{"compound": "calcium zinc phosphide (Ca2ZnP2)", "space_group": "No. 139", "method": "PBEsol+D3(BJ)", "elastic constant C11 [GPa]": 93.87, "elastic constant C12 [GPa]": 39.21, "elastic constant C13 [GPa]": 5.03, "elastic constant C33 [GPa]": 113.2, "elastic constant C44 [GPa]": -5.95}